Calculated properties

compound; symmetry; case; theory; remark; result
barium lanthanum sulfide (BaLa₅S₈); I4̄, no. 82; -; r2SCAN; -; "plasma frequency 1.43 eV; rms Fermi velocity 1.66 ×10⁵ m/s; resistivity times mean free path 41.7 ×10⁻¹⁶ Ω m²; lowest plasma frequency 1.36 eV; highest plasma frequency 1.55 eV; resistivity times mean free path along best axis 37.3 ×10⁻¹⁶ Ω m²"
intermetallic Sr₂Ca₃Zn₄; P2₁/c, no. 14; -; r2SCAN; -; resistivity times mean free path along worst axis 27.9 ×10⁻¹⁶ Ω m²
Cd₇BeS₆Se₂; P3m1, no. 156; (112̄0) biaxial strain, ε_∥ = +2%, ε_⊥ = 0; LDA; -; calculated band gap 0.29 eV
erbium nickel phosphide (ErNi₂P₂); I4/mmm, no. 139; -; r2SCAN; -; bulk modulus 163 GPa
cesium calcium lead fluoride (Cs₃Ca₂PbF₉); P3̄m1, no. 164; -; r2SCAN; -; "energy above hull 5 meV/atom; cohesive energy 4.52 eV/atom; density 4.81 g/cm³; formation energy with spin-orbit coupling -3.367 eV/atom"
GaN(0001̄) covered by Hf₅Si₃; -; -; r²SCAN with HSE06 band edges; this method failed its lab check; "electron barrier -0.03 eV; hole barrier 3.18 eV"
Na2CuNiF6; P21/c; -; HSE06; -; "sizes of the largest moments within atomic spheres (Ni) 1.74 μB; sizes of the largest moments within atomic spheres (Cu) 0.82 μB"
C12H16CdN2O10; P-1; -; r²SCAN+rVV10; -; "electrons per atom (filled shells, C 2p) 2.6; band centre from the valence band top (filled shells, C 2p) -5.29 eV; electrons per atom (filled shells, O 2p) 4.9; band centre from the valence band top (filled shells, O 2p) -3.81 eV"